compound	symmetry	method	result
YbPd2Al3	P6/mmm, #191	GGA-PBE	cell volume V (Z = 3) 324.2 Å³
CoPdGeSi3	R3m	GGA-PBEsol	conventional cell volume (hexagonal axes) 261.3 Å³; number of formula units Z 3; volume per atom 14.51 Å³
Cs3RbAu2P2	Pm, #6	MS-PBEl	conventional cell volume 292.1 Å³; number of atoms in the cell 8
LaLu3S6	P21/m, #11	r²SCAN	unit cell volume 458.2 Å³; number of atoms in the cell 20; volume per atom 22.91 Å³